DFT results

Within HSE06+BSE, C$_2$H$_8$N$_2$ in #14 is found to have an E$_b$^exc of the direct-exciton ground state of 0.981 eV, an E$_X$ (lowest bright state) of 4.817 eV and a refractive index at λ = 589 nm from the Bethe–Salpeter equation of 1.666.
Within HSE06+BSE, ScAlF$_6$ in #225 (using the YAlF$_6$ cell parameters) is found to have an E$_b$^exc of the direct-exciton ground state of 3.083 eV, an E$_X$ (lowest bright state) of 5.896 eV and a refractive index at λ = 589 nm from the Bethe–Salpeter equation of 1.487.
Within HSE06+BSE, KAlTe2 in C2 is found to have an E$_b$^exc of the direct-exciton ground state of 0.829 eV.
Within HSE06+BSE, MgTiF$_6$ (magnesium hexafluorotitanate) in #12 is found to have an E$_b$^exc of the direct-exciton ground state of 3.614 eV, an E$_X$ (lowest bright state) of 4.597 eV and a refractive index at λ = 589 nm from the Bethe–Salpeter equation of 1.571.
SrAl2S4 in I422 was studied in HSE06+BSE, where its E$_b$^exc of the direct-exciton ground state equals 0.461 eV and its refractive index at λ = 589 nm from the Bethe–Salpeter equation equals 2.272.
C8H20AuF6N4P in C2/m (at 4 GPa) was studied in HSE06+BSE, where its E$_b$^exc of the direct-exciton ground state equals 1.188 eV, its E$_X$ (lowest bright state) equals 3.590 eV and its refractive index at λ = 589 nm from the Bethe–Salpeter equation equals 1.772.
Within HSE06+BSE, Li$_2$TaBiO$_6$ in #146 (sheared by +3% between the [0001] and [11-20] axes) is found to have an E$_b$^exc of the direct-exciton ground state of 0.453 eV, a reflectance (589 nm) of 19.07 % and a refractive index at 589 nm of 2.551.
Within HSE06+BSE, wurtzite beryllium sulfide (at a pressure of 3 GPa) is found to have an E$_b$^exc of the direct-exciton ground state of 0.427 eV and a refractive index at λ = 589 nm from the Bethe–Salpeter equation of 2.495.
Within HSE06+BSE, CsMgN3O6 in R3 is found to have an E$_b$^exc of the direct-exciton ground state of 3.774 eV and an E$_X$ (lowest bright state) of 3.457 eV.
LiAuO$_2$ in #12 was studied in HSE06+BSE, where its E$_b$^exc of the direct-exciton ground state equals 1.135 eV.
As measured, CO2 (solid, Pa-3) has a refractive index of 1.41 (at 589 nm). Within G0W0+BSE, CO2 in R-3m is found to have an E$_b$^exc of the direct-exciton ground state of 5.166 eV, an E$_X$ (lowest bright state) of 10.29 eV and a refractive index at λ = 589 nm from the Bethe–Salpeter equation of 1.428.
C$_2$H$_6$Zn in #14 (at a pressure of 2 GPa) was studied in HSE06+BSE, where its E$_b$^exc of the direct-exciton ground state equals 1.071 eV, its E$_X$ (lowest bright state) equals 4.937 eV and its refractive index at λ = 589 nm from the Bethe–Salpeter equation equals 1.971.
MgAg$_2$F$_8$ in #97 (using the MgCu$_2$F$_8$ cell parameters) was studied in HSE06+BSE, where its E$_b$^exc of the direct-exciton ground state equals 2.652 eV.
KCO$_2$H in #63 ((100) in-plane biaxial strain of -1%) was studied in HSE06+BSE, where its E$_b$^exc of the direct-exciton ground state equals 3.710 eV and its E$_X$ (lowest bright state) equals 5.264 eV.
CaLa$_2$ZrO$_6$ in #146 was studied in HSE06+BSE (remark: doubtful), where its E$_b$^exc of the direct-exciton ground state equals 0.923 eV, its E$_X$ (lowest bright state) equals 5.290 eV and its refractive index at λ = 589 nm from the Bethe–Salpeter equation equals 2.108.
In the lab, N2 (solid) at ambient pressure shows a refractive index of 1.22 (4 K). Within HSE06+BSE, N (nitrogen) in #12 (at a pressure of 2 GPa) is found to have an E$_b$^exc of the direct-exciton ground state of 5.433 eV, an E$_X$ (lowest bright state) of 7.505 eV and a refractive index at λ = 589 nm from the Bethe–Salpeter equation of 1.486.
As measured, Kr (solid, Fm-3m) has an exciton binding energy of 1.5 eV (single crystal, n=1 Frenkel exciton) and a refractive index of 1.346 (at 546.1 nm, solid at the triple point). Kr (krypton) in #229 was studied in HSE06+BSE, where its E$_b$^exc of the direct-exciton ground state equals 2.036 eV, its E$_X$ (lowest bright state) equals 6.606 eV and its refractive index at λ = 589 nm from the Bethe–Salpeter equation equals 1.472.
YLuF2Cl4 in C2 was studied in HSE06+BSE (remark: doubtful), where its E$_b$^exc of the direct-exciton ground state equals 0.871 eV, its E$_X$ (lowest bright state) equals 5.565 eV and its refractive index at λ = 589 nm from the Bethe–Salpeter equation equals 1.981.
When unstrained ZrSiO4 (zircon, I41/amd) is measured, the refractive index is 1.923 (white light). zircon (ZrSiO$_4$) ((110) in-plane biaxial strain of +4.5%) was studied in HSE06+BSE, where its E$_b$^exc of the direct-exciton ground state equals 0.862 eV, its E$_X$ (lowest bright state) equals 5.491 eV and its refractive index at λ = 589 nm from the Bethe–Salpeter equation equals 2.066.
Within HSE06+BSE, C$_8$H$_{18}$N$_2$S$_4$ in #12 is found to have an E$_b$^exc of the direct-exciton ground state of 2.243 eV.